{"compound": "rhombohedral LaCrAs2", "space_group": "R-3m, rhombohedral", "method": "r2SCAN meta-GGA", "plasma frequency ω_p [eV]": 0.83, "v_F,rms [×10⁵ m/s]": 3.34, "ρλ [×10⁻¹⁶ Ω m²]": 267}
{"compound": "tetragonal Mg2Mn2GeSi", "space_group": "P4mm, tetragonal", "method": "r2SCAN meta-GGA", "K_0 [GPa]": 69}
{"compound": "NdTeF", "space_group": "P4/nmm", "method": "HSE06 hybrid DFT", "remark": "4f levels left out", "calculated smallest direct gap [eV]": 1.02, "calculated fundamental gap including spin–orbit effects [eV]": 0.71}
{"compound": "BaAg2GeSe4", "space_group": "I222", "method": "r²SCAN+rVV10 shifted to the HSE06 gap", "refractive index along the a axis at 589 nm": 3.00, "n_b(589 nm)": 3.00, "refractive index n_c at 589 nm": 2.75}